VWNi6 (space group Pmm2) | r2SCAN | volume of the conventional unit cell: 89.76 Å³ | number of formula units Z: 1